compound & space group & functional & result \\
\hline
Zr$_2$Tl & I4/mmm & MS1 & unit-cell volume (Z = 2) 137.5 Å³ \\
Zr$_6$ScGa$_2$N$_3$ & C2/m & BEEF-vdW & unit-cell volume (24 atoms) 405.7 Å³ \\
Na$_5$AgP$_2$ & P6$_3$/mmc & r2SCAN & unit-cell volume 375.7 Å³; number of formula units Z 2 \\
cobalt disilicide (CoSi$_2$) & I4/mcm & r2SCAN & unit-cell volume (Z = 4) 142.0 Å³ \\
MgV2Rh9 & P4/mmm & r2SCAN & unit-cell volume 164.5 Å³; number of atoms in the cell 12 \\
BaSiAs$_2$ & C2/m & r2SCAN & unit-cell volume 452.5 Å³; number of formula units Z 4 \\
ordered InTe$_{0.25}$Se$_{0.5}$S$_{0.25}$ & Pm & r2SCAN+D3(BJ) & unit-cell volume 245.6 Å³; number of atoms in the cell 8 \\
Cs$_2$LiAlCl$_6$ & P$\bar{3}$m1 & r2SCAN & unit-cell volume 273.1 Å³; number of formula units Z 1; volume per atom 27.31 Å³ \\
CaAlTiN$_3$ & Cc & PBEsol & unit-cell volume (Z = 4) 310.6 Å³ \\
Ca$_3$V$_2$H$_4$Si$_2$O$_8$ & I$\bar{4}$2d & r2SCAN & unit-cell volume (Z = 8) 1737 Å³; volume per atom 11.43 Å³ \\
t-tellurium & - & PBEsol & unit-cell volume 95.40 Å³; number of atoms in the cell 3; volume per atom 31.80 Å³ \\
CaZnGa$_3$ & I$\bar{4}$m2 & r2SCAN+D4 & unit-cell volume (Z = 2) 187.9 Å³ \\
LaSnSbO6 & P6322 & r2SCAN & unit-cell volume (18 atoms) 258.1 Å³ \\
ScGe$_2$SbTe$_5$ & P3m1 & rev-vdW-DF2 & unit-cell volume (9 atoms) 262.5 Å³; volume per atom 29.16 Å³ \\
Gd2ONF & P2/m & r2SCAN & unit-cell volume 145.3 Å³; number of formula units Z 2 \\
FeCo4Pd & P3m1 & PET-OMat-S (machine-learned potential) & unit-cell volume (6 atoms) 70.18 Å³; volume per atom 11.70 Å³ \\
TiCuNiGa & F-43m & PBEsol & unit-cell volume (16 atoms) 202.2 Å³ \\
NaMgP & P4/nmm & PBEsol & unit-cell volume 126.6 Å³; number of atoms in the cell 6 \\
CuNiO$_2$ & I4$_1$/amd & r2SCAN & unit-cell volume 302.7 Å³; number of formula units Z 8; volume per atom 9.460 Å³ \\
CdInSbSe & R3m & PET-OMAD-S (machine-learned potential) & unit-cell volume (hexagonal axes) 378.2 Å³; number of formula units Z 3 \\
Ni3Si5B & P3m1 & PBE & unit-cell volume (9 atoms) 112.0 Å³; volume per atom 12.45 Å³ \\
NiZrN2 & Pnma & r2SCAN & unit-cell volume 196.2 Å³; number of atoms in the cell 16 \\
germanium (Ge) & - & GFN1-xTB (tight binding) & unit-cell volume (8 atoms) 195.1 Å³ \\
RbHClF & Cm & r2SCAN & unit-cell volume (Z = 2) 200.4 Å³ \\